First-principles data

We ran DFT (r2SCAN) on Zn2AuInTe4 (I-42m, tetragonal) and found that its cell volume V is 493.9 Å³ and its number of formula units Z is 2.

When hexagonal CdTe is calculated with DFT (PBEsol), the cell volume V (4 atoms) is 136.9 Å³ and the volume per atom is 34.23 Å³.

When Ag2SiTe3 (Imm2, orthorhombic) is calculated with MACE-MPA-0 (machine-learned potential), the cell volume V (12 atoms) is 380.3 Å³.

We ran MACE-MPA-0 (machine-learned potential) on Sc2Al5BN8 (P3m1, trigonal) and found that its cell volume V (Z = 1) is 176.3 Å³.